DFT results

Ca2ZnSn2 in C2/m was studied in r2SCAN meta-GGA, where its real part of the dielectric function at 633 nm equals 11 and its Im(ε) at 633 nm equals 27.
Within r2SCAN meta-GGA, Sc2RuAg2 in I4/mmm is found to have a real part of the dielectric function at 633 nm of 0.87 and an Im(ε) at 633 nm of 16.
Within r2SCAN meta-GGA, SrCa2Ag6 in P6/mmm is found to have a real part of the dielectric function at 633 nm of -9.6 and an Im(ε) at 633 nm of 11.
Within r2SCAN meta-GGA, NbV3Ga2C2 in P3m1 is found to have a real part of the dielectric function at 633 nm of 8.6 and an Im(ε) at 633 nm of 21.
LiMnH3 in Pmmn was studied in r2SCAN meta-GGA, where its real part of the dielectric function at 633 nm equals 3.2 and its Im(ε) at 633 nm equals 6.2.
Within r2SCAN meta-GGA, BaIrAgGa2 in P4/mmm is found to have a real part of the dielectric function at 633 nm of 12 and an Im(ε) at 633 nm of 9.3.
Sr2La4Sb3O2 in I4/mmm was studied in r2SCAN+rVV10, where its real part of the dielectric function at 633 nm equals 5.4 and its Im(ε) at 633 nm equals 3.8.
Within r2SCAN meta-GGA, Ba2Ag5In5 in Pmmm is found to have a real part of the dielectric function at 633 nm of -10 and an Im(ε) at 633 nm of 19.
ordered Hf0.3Zr0.7 in Immm was studied in r2SCAN meta-GGA, where its real part of the dielectric function at 633 nm equals -1.6 and its Im(ε) at 633 nm equals 23.
Within r2SCAN meta-GGA, Cu2ZrGe in Cmcm is found to have a real part of the dielectric function at 633 nm of 5.4 and an Im(ε) at 633 nm of 23.
Within r2SCAN meta-GGA, Pt2SnSb in Pmma is found to have a real part of the dielectric function at 633 nm of -11 and an Im(ε) at 633 nm of 16.
Sr2PtGe in P21/m was studied in r2SCAN meta-GGA, where its real part of the dielectric function at 633 nm equals 1.2 and its Im(ε) at 633 nm equals 11.
Within r2SCAN meta-GGA, La6Au5Sn in Cmmm is found to have a real part of the dielectric function at 633 nm of -7.4 and an Im(ε) at 633 nm of 15.
Zr2AlSi2 in C2/c was studied in r2SCAN meta-GGA, where its real part of the dielectric function at 633 nm equals 3.0 and its Im(ε) at 633 nm equals 19.
Within r2SCAN meta-GGA, VNiAs2 in Pnma is found to have a real part of the dielectric function at 633 nm of 8.5 and an Im(ε) at 633 nm of 21.
Within r2SCAN meta-GGA, Mg4Pt15Zn in P4/mmm is found to have a real part of the dielectric function at 633 nm of -7.6 and an Im(ε) at 633 nm of 24.
Within r2SCAN meta-GGA, HfTiBiAs in P-6m2 is found to have a real part of the dielectric function at 633 nm of 8.4 and an Im(ε) at 633 nm of 18.
TaV3Ga2 in C2/m was studied in r2SCAN meta-GGA, where its real part of the dielectric function at 633 nm equals 4.6 and its Im(ε) at 633 nm equals 24.
TiCrRhGa in F-43m was studied in r2SCAN meta-GGA, where its real part of the dielectric function at 633 nm equals 15 and its Im(ε) at 633 nm equals 27.
Hf4GaP in P4/mcc was studied in r2SCAN meta-GGA, where its real part of the dielectric function at 633 nm equals 3.1 and its Im(ε) at 633 nm equals 19.
Mg2PdGa3 in P63/mmc was studied in r2SCAN meta-GGA, where its real part of the dielectric function at 633 nm equals -18 and its Im(ε) at 633 nm equals 31.
TaNbGe in Fmmm was studied in r2SCAN meta-GGA, where its real part of the dielectric function at 633 nm equals 5.4 and its Im(ε) at 633 nm equals 25.
CoGaGe in P4/nmm was studied in r2SCAN meta-GGA, where its real part of the dielectric function at 633 nm equals 11 and its Im(ε) at 633 nm equals 14.
Within r2SCAN meta-GGA, Nb5Rh in Cmmm is found to have a real part of the dielectric function at 633 nm of -13 and an Im(ε) at 633 nm of 36.